Calculated properties

Q: What does HSE06 give for the (110) facet of Ag3TaTe2Se2 in Cmm2 (terminated by a half layer of Ag over Te, from the bulk band edges)?
A: The VBM depth below vacuum is 4.62 eV.

Task: estimate the r²SCAN result for SrCuCrSe3 in P21/m.
Answer: total magnetic moment per atom 0.00 μB/atom

Task: estimate the r2SCAN+rVV10 result for Cu4ZrTe4 in I-42m.
Answer: square root of the per-axis mean-square displacement (MSD) of Cu at 298 K 0.117 Å, square root of the per-axis mean-square displacement (MSD) of Zr at 298 K 0.080 Å and square root of the per-axis mean-square displacement (MSD) of Te at 298 K 0.099 Å

Q: What does EAM (force field) give for Fe6Co2PtNi in P4mm (remark: doubtful: it relaxed to a cell whose proportions differ from the given one's by over 8%)?
A: The V/N is 11.6 Å3/atom.

Q: What does r²SCAN give for Pd4AgS in C2/c?
A: The EFG Vzz (Ag) is 2.08 ×10²¹ V/m², the EFG asymmetry (Ag) is 0.38, the EFG Vzz (S) is 2.10 ×10²¹ V/m², the EFG asymmetry (S) is 0.45, the magnitude of CQ(S) is 3.52 MHz and the max. NQR freq. (S) is 1.82 MHz.

Q: What does r²SCAN give for V5Mo in C2/m?
A: The electron occupation of the 3d subshell per vanadium atom is 3.9, the EF-referenced center of mass of the occupied V 3d partial DOS is -1.53 eV, the electron occupation of the 4d subshell per molybdenum atom is 5.5 and the EF-referenced center of mass of the occupied Mo 4d partial DOS is -2.27 eV.

Q: What does r2SCAN with HSE06 band edges give for N replacing O in Sm(SeO3)Cl in Pnma (8d site (0.14, 0.58, 0.07), in equilibrium with the host's decomposition products)?
A: The defect formation energy with EF halfway between the VBM and CBM is 3.61 eV.

Q: What does r2SCAN+rVV10 give for La4CSe2S in P2/m?
A: The bare intraband plasma frequency ħω_p is 2.89 eV, the lowest bare plasma energy over all polarisations is 2.63 eV, the lowest bulk plasmon energy is 11.57 eV, the solar absorptivity of the opaque material is 64 %, the daylight transmittance of a 10 nm film is 71 % and the width of the hyperbolic frequency range is 0.00 eV.